DFT results

AlB2P3 (#42) was studied in LDA, where its unit cell volume (24 atoms) equals 437.1 Å³.
Within PBEsol, intermetallic W7Cr6 (#166) is found to have a unit cell volume (hexagonal axes) of 536.0 Å³, a number of atoms in the cell of 39 and a volume per atom of 13.74 Å³.
intermetallic YRh3In2 (#164) was studied in r2SCAN, where its unit cell volume (Z = 2) equals 209.5 Å³.
Within GFN1-xTB (tight binding), Al2PAs (#156) is found to have a unit cell volume of 85.78 Å³, a number of formula units Z of 1 and a volume per atom of 21.45 Å³.
intermetallic SrAuBi (#186) was studied in PBE, where its unit cell volume (6 atoms) equals 182.9 Å³.
Within r2SCAN, U2Cs2O6BrCl (#6) is found to have a unit cell volume of 285.7 Å³ and a number of atoms in the cell of 12.
Hg3Cd4O7HCl (#10) was studied in r2SCAN+rVV10, where its unit cell volume (Z = 2) equals 488.3 Å³ and its volume per atom equals 15.26 Å³.
CdCaC2O6 (#148) was studied in PET-OMat-S (machine-learned potential), where its unit cell volume (hexagonal axes) equals 371.2 Å³ and its number of formula units Z equals 3.
Within r2SCAN+rVV10, BaPtH4 (barium platinum hydride) (#14) is found to have a unit cell volume of 166.9 Å³ and a number of atoms in the cell of 12.
intermetallic NbRh (#123) was studied in r2SCAN, where its unit cell volume equals 31.26 Å³ and its number of atoms in the cell equals 2.
MnFeCoNi5 (Amm2) was studied in r2SCAN, where its unit cell volume equals 176.7 Å³ and its number of atoms in the cell equals 16.
Within PET-OMAD-S (machine-learned potential), intermetallic TaNbW2Mo2 (#38) is found to have a unit cell volume (12 atoms) of 193.5 Å³.
Within r2SCAN+rVV10, TiAlNS2 (#12) is found to have a unit cell volume (40 atoms) of 673.6 Å³.
Within r2SCAN, Li3CeSb2 (lithium cerium antimonide) (#164) is found to have a unit cell volume (Z = 1) of 137.1 Å³.
Cd2ZnS3 (cadmium zinc sulfide) (#156) was studied in MACE-MPA-0 (machine-learned potential), where its unit cell volume (Z = 1) equals 145.2 Å³ and its volume per atom equals 24.20 Å³.
Within PBEsol, Pb2TeS (#166) is found to have a unit cell volume (hexagonal axes) of 351.7 Å³ and a number of atoms in the cell of 12.
CoPd (Pm) was studied in PET-OMat-S (machine-learned potential), where its unit cell volume (8 atoms) equals 106.9 Å³.
scheelite-type silver perrhenate was studied in r2SCAN, where its unit cell volume (24 atoms) equals 333.4 Å³.
ScTiGe4 (Amm2) was studied in r2SCAN, where its unit cell volume equals 206.0 Å³, its number of atoms in the cell equals 12 and its volume per atom equals 17.17 Å³.
intermetallic AlSn (#187) was studied in MS-PBEl, where its unit cell volume (Z = 3) equals 132.6 Å³.
(NH4)2TiF6 (P-3m1) was studied in r2SCAN+rVV10, where its unit cell volume (Z = 1) equals 137.4 Å³.
Within r2SCAN, CoPaNpS4 (P-1) is found to have a unit cell volume (Z = 2) of 301.1 Å³.
rutile SnO2 (P42/mnm) was studied in PBEsol, where its unit cell volume equals 72.69 Å³ and its number of atoms in the cell equals 6.
cesium potassium antimonide (#225) was studied in PBE, where its unit cell volume (16 atoms) equals 670.6 Å³.
Within r2SCAN, Li7Mn2Fe7O16 (lithium manganese iron oxide) (#1) is found to have a unit cell volume of 357.1 Å³ and a number of atoms in the cell of 32.
Within r2SCAN+rVV10, La4Mn2As5 (lanthanum manganese arsenide) (#164) is found to have a unit cell volume (11 atoms) of 286.3 Å³.
BiPd3O6 (bismuth palladium oxide) (#65) was studied in r2SCAN, where its unit cell volume equals 247.8 Å³, its number of formula units Z equals 2 and its volume per atom equals 12.39 Å³.
AlGaSr2Li2N4 (#2) was studied in r2SCAN, where its unit cell volume equals 257.2 Å³ and its number of formula units Z equals 2.
intermetallic Ta2Re3 (#166) was studied in PET-OMat-S (machine-learned potential), where its unit cell volume (hexagonal axes) equals 243.1 Å³ and its number of formula units Z equals 3.
Na2CdSnSSe3 (Cm) was studied in SCAN0, where its unit cell volume (Z = 2) equals 463.7 Å³.
Within LDA, Sc2InCu3O6 (scandium indium copper oxide) (#12) is found to have a unit cell volume (24 atoms) of 303.7 Å³ and a volume per atom of 12.66 Å³.
Within r2SCAN+SOC, intermetallic MgCu2Zn3 (#65) is found to have a unit cell volume of 176.7 Å³, a number of formula units Z of 2 and a volume per atom of 14.72 Å³.